First-principles data

* LiBa3Nb2O5(BO3)2F [Imm2]: r2SCAN magnetic moment 0.00 μB per formula unit
* lead tetrafluoride (PbF₄) [I4₁/a, tetragonal]: r2SCAN magnetic moment 0.00 μB per formula unit
* YCrTeO₆ [P3̄1c, trigonal]: r2SCAN+U magnetic moment 0.00 μB per formula unit
* MnBe [P6₃mc, hexagonal]: r2SCAN magnetic moment 1.0 μB per formula unit
* scandium aluminate (ScAlO₃) [R3̄, rhombohedral]: r2SCAN magnetic moment 0.00 μB per formula unit
* LaMgBi₂ [P4/nmm, tetragonal]: r2SCAN+rVV10 magnetic moment 0.4 μB per formula unit
* Y₃NiGe₂ [Pnma, orthorhombic]: PBEsol magnetic moment 0.00 μB per formula unit
* ThS₂I₂ [C2/m, monoclinic]: r2SCAN+rVV10 magnetic moment 0.00 μB per formula unit
* barium carbide (BaC₂) [P4/mmm, tetragonal]: r2SCAN magnetic moment 0.00 μB per formula unit
* K3Co5O10 [C2221]: r2SCAN+U+rVV10 magnetic moment 0.00 μB per formula unit
* spinel Y₂ZnSe₄: r2SCAN+rVV10 magnetic moment 0.00 μB per formula unit
* KOsO3 [Pm-3m]: r2SCAN magnetic moment 0.00 μB per formula unit
* YAc₃Sb₂ [P4̄m2, tetragonal]: PBEsol magnetic moment 0.00 μB per formula unit
* Cu3Ge2Os2O12 [Pn-3]: r2SCAN+U magnetic moment 3.00 μB per formula unit
* V3CSb [Cmcm]: r2SCAN magnetic moment 0.00 μB per formula unit
* MnIBr [P3m1, trigonal]: r2SCAN+rVV10 magnetic moment 0.00 μB per formula unit
* spinel cadmium chromite [Fd3̄m, cubic]: PBE magnetic moment 0.00 μB per formula unit
* CoCu [P-6m2]: PW91 magnetic moment 1.65 μB per formula unit
* inverse Heusler Fe₂RhGe: r2SCAN magnetic moment 5.43 μB per formula unit
* W₃Se₂Br₂ [P1̄, triclinic]: r2SCAN+rVV10 magnetic moment 0.00 μB per formula unit
* Y₃Fe₄GaO₁₂ [I4̄2d, tetragonal]: r2SCAN+U magnetic moment 0.00 μB per formula unit
* K₂PbF₄ [Pbam, orthorhombic]: r2SCAN magnetic moment 0.00 μB per formula unit
* Cu2ZnGeTe3S [Cm]: r2SCAN magnetic moment 0.00 μB per formula unit
* UFe₃B₂ [P6/mmm, hexagonal]: r2SCAN magnetic moment 1.23 μB per formula unit